First-principles data

Q: What does r2SCAN meta-GGA give for Y2Cu2In [P4/mbm]?
A: The resistivity ρ at 300 K is 43 μΩ cm.